DFT results

Formula  Symmetry  Method  Result
ordered Cd₀.₅Hg₀.₅Te  R3m, rhombohedral  PBE+D3(BJ)  unit cell volume (hexagonal axes, 12 atoms) 425.3 Å³
FeNi2B3  C2/m  DFT-PBE  conventional cell volume (24 atoms) 192.3 Å³